Mo2ZnN (space group P63/mmc) by r2SCAN meta-GGA => cell volume V (Z = 2) 100.4 Å³, volume per atom 12.55 Å³
Ti5AuGa2 (space group I4/mcm) by r2SCAN meta-GGA => cell volume V 535.7 Å³, number of formula units Z 4, volume per atom 16.74 Å³
Pd7Te (space group Fm-3m) by r2SCAN meta-GGA => cell volume V (32 atoms) 501.4 Å³
NbNi3 (space group R-3m) by DFT (PBEsol) => cell volume V (hexagonal axes, Z = 9) 428.6 Å³, volume per atom 11.91 Å³
bcc Ir by DFT (PBE) => cell volume V (2 atoms) 30.17 Å³
CaAlGe (space group P-6m2) by DFT (PBE) => cell volume V 69.39 Å³, number of formula units Z 1, volume per atom 23.13 Å³
MgP2O6 (space group C2) by r2SCAN meta-GGA => cell volume V (18 atoms) 241.7 Å³
NiTe5 (space group Cmmm) by DFT-LDA => cell volume V (12 atoms) 326.0 Å³
PbSiGe2 (space group P-4m2) by PET-OMat-S (machine-learned potential) => cell volume V 108.6 Å³, number of atoms in the cell 4
LiHS (space group Pcca) by SevenNet-0 (machine-learned potential) => cell volume V 387.8 Å³, number of atoms in the cell 24
MnAu3 (space group Cmmm) by DFT (PBEsol) (remark: not the ground state) => cell volume V (Z = 2) 131.7 Å³
ordered Si0.5Sn0.5 (space group P3m1) by r2SCAN meta-GGA => cell volume V (10 atoms) 272.2 Å³
chalcopyrite ZnGeP2 (space group I-42d) by PBE0 => cell volume V (16 atoms) 321.1 Å³
alpha-SnO by DFT-LDA => cell volume V (4 atoms) 67.83 Å³, volume per atom 16.96 Å³
ordered K0.5Na0.5NbO3 (space group P4/mmm) by HSE06 hybrid DFT => cell volume V (10 atoms) 123.7 Å³
Zr3S (space group Cmcm) by DFT (PBEsol) => cell volume V 301.3 Å³, number of formula units Z 4
Y3AsO6 (space group R-3) by r2SCAN meta-GGA => cell volume V (hexagonal axes, 60 atoms) 860.4 Å³
Sn3Si3Bi (space group P1) by r2SCAN meta-GGA => cell volume V (Z = 10) 2060 Å³
LiCoGe (space group P63/mmc) by r2SCAN meta-GGA => cell volume V 72.60 Å³, number of atoms in the cell 6, volume per atom 12.10 Å³
CsIO3 (space group R3m) by HSE06 hybrid DFT => cell volume V (hexagonal axes, 15 atoms) 320.1 Å³
GaBiS4 (space group Cmmm) by DFT-LDA => cell volume V (12 atoms) 269.6 Å³
Zn3In2Se6 (space group R3) by PBEsol+D3 => cell volume V (hexagonal axes) 792.2 Å³, number of formula units Z 3
VReS2Se2 (space group P3m1) by PBE+D3(BJ) => cell volume V 209.2 Å³, number of atoms in the cell 12, volume per atom 17.43 Å³
Mg2TiSiO6 (space group R3) by PET-OMAD-S (machine-learned potential) => cell volume V (hexagonal axes) 284.6 Å³, number of formula units Z 3, volume per atom 9.487 Å³